Simulation summary

r²SCAN predicts that LaNiRhGaSn (P4/nmm, tetragonal) has an energy above the ground-state hull of 51 meV per atom, an atomization energy per atom of 4.71 eV/atom, an electronic DOS g(E$_{F}$) of 0.82 per eV per atom, a bare Sommerfeld coefficient of 9.65 mJ/(mol K²), a crystal density of 8.19 g cm⁻³ and a formation enthalpy with spin-orbit coupling of -0.689 eV/atom. r²SCAN gives Zr$_{3}$Cu$_{4}$Sn$_{4}$ (Immm, orthorhombic) an energy above the ground-state hull of 63 meV per atom, an atomization energy per atom of 4.45 eV/atom, an electronic DOS g(E$_{F}$) of 0.48 per eV per atom, a bare Sommerfeld coefficient of 12.5 mJ/(mol K²), a crystal density of 8.14 g cm⁻³ and a formation enthalpy with spin-orbit coupling of -0.294 eV/atom. r²SCAN gives La$_{2}$Ni$_{8}$Sb (Amm2, orthorhombic) an energy above the ground-state hull of 125 meV per atom, an atomization energy per atom of 4.61 eV/atom, an electronic DOS g(E$_{F}$) of 0.71 per eV per atom, a bare Sommerfeld coefficient of 18.5 mJ/(mol K²), a crystal density of 8.31 g cm⁻³ and a formation enthalpy with spin-orbit coupling of -0.283 eV/atom. r²SCAN predicts that Ta$_{3}$Al$_{2}$C (P4$_{1}$32, cubic) has an energy above the ground-state hull of 0.0 meV per atom, an atomization energy per atom of 6.97 eV/atom, an electronic DOS g(E$_{F}$) of 0.28 per eV per atom, a bare Sommerfeld coefficient of 3.96 mJ/(mol K²), a crystal density of 11.5 g cm⁻³ and a formation enthalpy with spin-orbit coupling of -0.536 eV/atom. r²SCAN predicts that ScCu2Si2 (I4/mmm) has an energy above the ground-state hull of 0.0 meV per atom, an atomization energy per atom of 4.76 eV/atom, an electronic DOS g(E$_{F}$) of 0.20 per eV per atom, a bare Sommerfeld coefficient of 2.40 mJ/(mol K²) and a crystal density of 5.23 g cm⁻³. r²SCAN gives MgSe (magnesium selenide) (Pmmn, orthorhombic) a lowest optical phonon frequency at Γ (imaginary shown as negative) of 41.14 1/cm, an average linear CTE at room temperature of 3.692 ppm/K, an average Grüneisen parameter at room temperature of 0.268, a C$_{p}$(300 K) of 45.92 J/(mol K) and an entropy (298.15 K) of 66.38 J/(mol K). When MgSe (rock salt, Fm-3m) is measured, the heat capacity is 47.98 J/(mol K) (298 K) and the standard entropy is 62.76 J/(mol K) (298 K). r²SCAN+rVV10 gives Ca$_{4}$BiNTe (Cmcm, orthorhombic) a vibrational contribution to the entropy at 50 K of 28.7 J/(mol K), a vibrational contribution to the entropy at 100 K of 85.4 J/(mol K), a vibrational contribution to the entropy at 200 K of 175.7 J/(mol K), a vibrational contribution to the entropy at 298 K of 238.0 J/(mol K), a vibrational contribution to the entropy at 600 K of 354.9 J/(mol K) and a vibrational contribution to the entropy at 1000 K of 443.1 J/(mol K). r²SCAN predicts that KClF6 (R-3) has a vibrational contribution to the entropy at 50 K of 32.8 J/(mol K), a vibrational contribution to the entropy at 100 K of 85.6 J/(mol K), a vibrational contribution to the entropy at 200 K of 173.6 J/(mol K), a vibrational contribution to the entropy at 298 K of 237.6 J/(mol K), a vibrational contribution to the entropy at 600 K of 365.6 J/(mol K) and a vibrational contribution to the entropy at 1000 K of 464.8 J/(mol K).